Computed values

Pb2Cl3F in Fmm2, #42 was studied in hybrid DFT (HSE06), where its magnetic moment equals 0.00 μB per formula unit. LaCuGe2 in Cmcm was studied in DFT (r2SCAN), where its magnetic moment equals 0.00 μB per formula unit. Sn2NaRbP2 in P-3m1, #164 was studied in rev-vdW-DF2, where its magnetic moment equals 0.00 μB per formula unit. Within r2SCAN+rVV10, WNbB2 in Amm2, #38 is found to have a magnetic moment of 0.00 μB per formula unit. Mg2Sc2Ti5O2N7 in I4/mmm was studied in r2SCAN+rVV10, where its magnetic moment equals 0.00 μB per formula unit. PdSe2O5 in C2/c was studied in HSE06+D3, where its magnetic moment equals 0.00 μB per formula unit. Within DFT (r2SCAN), ZnZr2N in Cmcm, #63 is found to have a magnetic moment of 0.00 μB per formula unit. MnMg30CuO32 in P4/mmm, #123 was studied in r2SCAN+U (remark: the magnetic order is undecided), where its magnetic moment equals 4.00 μB per formula unit. WGe2 in I4/mmm, #139 was studied in DFT (r2SCAN), where its magnetic moment equals 0.00 μB per formula unit. Within r2SCAN+U+rVV10, MnKAsCl6 in P312, #149 is found to have a magnetic moment of 0.00 μB per formula unit. Ni3W2Si Laves phase was studied in DFT (r2SCAN), where its magnetic moment equals 1.55 μB per formula unit. SrBaCl4 in P-6, #174 was studied in r2SCAN+rVV10, where its magnetic moment equals 0.00 μB per formula unit. CuTe2 in Pa-3, #205 was studied in r2SCAN+D4, where its magnetic moment equals 0.00 μB per formula unit. Cu5Se3 in P21/c, #14 was studied in r2SCAN+rVV10, where its magnetic moment equals 0.00 μB per formula unit. Within HSEsol, CuPb4Se4Br in P3m1, #156 is found to have a magnetic moment of 0.00 μB per formula unit. Within DFT (PBEsol), NiVHf2 in P4/mmm, #123 is found to have a magnetic moment of 0.22 μB per formula unit. Within DFT (r2SCAN), Al3MnY2 in R-3m, #166 is found to have a magnetic moment of 3.55 μB per formula unit. Within DFT (r2SCAN), GdCuAl3 in I4mm is found to have a magnetic moment of 0.00 μB per formula unit. MnRh in Pm-3m was studied in DFT (r2SCAN) (remark: the magnetic order is undecided), where its magnetic moment equals 0.00 μB per formula unit. Within DFT (r2SCAN), Fe64Si63As in Pm-3m is found to have a magnetic moment of 0.00 μB per formula unit. Within DFT (r2SCAN), PbNaP in P63/mmc, #194 is found to have a magnetic moment of 0.00 μB per formula unit. CuSe3O9 in Cc, #9 was studied in DFT (r2SCAN), where its magnetic moment equals 1.00 μB per formula unit. Within r2SCANh, Mg7GaV8O16 in P-1 is found to have a magnetic moment of 1.00 μB per formula unit. Be3CaO4 in C2221, #20 was studied in DFT (r2SCAN), where its magnetic moment equals 0.00 μB per formula unit. Within DFT (r2SCAN), YSbO4 in P-1, #2 is found to have a magnetic moment of 0.00 μB per formula unit. NiBaTe2O8 in R-3, #148 was studied in PBE0 (remark: another spin order may be lower), where its magnetic moment equals 2.00 μB per formula unit. Ti3MoSi8 in C222 was studied in DFT (r2SCAN), where its magnetic moment equals 0.00 μB per formula unit. Within r2SCAN+rVV10, MnNiSe2 in R3m, #160 is found to have a magnetic moment of 3.15 μB per formula unit. Within r2SCAN+rVV10, MnTi2Se6 in C2/m, #12 is found to have a magnetic moment of 3.09 μB per formula unit. NiO2 in Pnnm, #58 was studied in r2SCAN+U, where its magnetic moment equals 0.00 μB per formula unit. Al12CuLi8Na3O24 in R-3m, #166 was studied in hybrid DFT (HSE06), where its magnetic moment equals 0.00 μB per formula unit. Within DFT (r2SCAN), AgO in P42/mmc, #131 is found to have a magnetic moment of 0.00 μB per formula unit.